Calculated properties

| crystal | space group | method | result |
|---|---|---|---|
| MgHg2Zn3Te6 | P3m1 | PBEsol | conventional cell volume 372.1 Å³; number of formula units Z 1 |
| Ac2CuTcO6 | P21/c | r2SCAN | conventional cell volume 261.2 Å³; number of formula units Z 2 |
| KLi2LaCl6 | R3 | r²SCAN+rVV10 | conventional cell volume (hexagonal axes) 722.1 Å³; number of formula units Z 3 |
| Li2RuSi | P4/nmm | r2SCAN | conventional cell volume (Z = 2) 104.5 Å³ |